Simulation summary

Y2BiSbO6 (R3) by DFT (PBEsol) => unit cell volume (hexagonal axes, Z = 3) 471.5 Å³
Mn3Co4Si (Im-3m, #229) by r2SCAN meta-GGA => unit cell volume (Z = 2) 178.9 Å³
Li2Pd3B (P4332, #212) by HSE06 hybrid DFT => unit cell volume (24 atoms) 310.3 Å³
Eu3Bi2 (R-3c, #167) by MACE-MPA-0 (machine-learned potential) (remark: doubtful: it relaxed to a cell whose proportions differ from the given one's by over 8%) => unit cell volume (hexagonal axes, Z = 6) 1330 Å³
K2PdO2 (Immm, #71) by DFT (PBEsol) => unit cell volume (Z = 2) 168.1 Å³
BeCuGaTe3 (Cm, #8) by PBEsol+D3(BJ) => unit cell volume 290.6 Å³, number of formula units Z 2
V13S24 (R-3, #148) by r2SCAN meta-GGA => unit cell volume (hexagonal axes, Z = 3) 2006 Å³
MnCo7 (Fm-3m, #225) by SevenNet-l3i5 (machine-learned potential) => unit cell volume (32 atoms) 332.2 Å³
TiAgAl2 (P4/mmm, #123) by r2SCAN+D3(BJ)-ATM => unit cell volume 63.66 Å³, number of atoms in the cell 4
HfZrTi2As2 (Cmcm, #63) by PET-MAD-S 1.6 (machine-learned potential) => unit cell volume 419.8 Å³, number of formula units Z 4, volume per atom 17.49 Å³
BaCdFeH6 (F-43m) by PET-OMat-S+D3(BJ) (machine-learned potential) => unit cell volume (36 atoms) 385.9 Å³
Er3AsSeS (Imm2, #44) by r2SCAN+rVV10 => unit cell volume 263.8 Å³, number of atoms in the cell 12
Cu3Au-type HfIr3 by PET-MAD-S 1.6 (machine-learned potential) => unit cell volume 61.41 Å³, number of atoms in the cell 4, volume per atom 15.35 Å³
CaTiZnGa (F-43m, #216) by DFT-LDA (remark: doubtful) => unit cell volume 285.0 Å³, number of atoms in the cell 16
cotunnite-type BaBr2 by DFT (PBEsol) => unit cell volume (Z = 4) 392.8 Å³
CsLuTe2 (P63/mmc, #194) by BEEF-vdW => unit cell volume 318.3 Å³, number of formula units Z 2